DFT results

Task: estimate the DFT-r2SCAN result for Rh2MnGe in I4/mmm, #139.
Answer: unit cell volume 221.0 Å³, number of atoms in the cell 16 and volume per atom 13.81 Å³